Simulation summary

Cd4TeSe3 (R3m), Cd vacancy, site 3a at 0 0 0, in the growth that favours it most by r2SCAN+rVV10 with HSE06 band edges (remark: further charges may be stable) -> formation energy at the VBM for charge state +1 1.59 eV, formation energy at the VBM for charge state -1 1.68 eV, formation energy at the VBM for charge state -2 2.29 eV
C13H18Cl2FeN4O (P1) by r2SCAN+rVV10 -> net magnetization 0.12 T